Calculated properties

| Formula | Space group | System | Theory | Calculated energy of the lowest unoccupied state relative to the highest occupied state [eV] |
|---|---|---|---|---|
| LiNbO3-type ZnGeO3 | R3c | In substituting for Ge, 1 in 8 | HSE06 | 0.000 |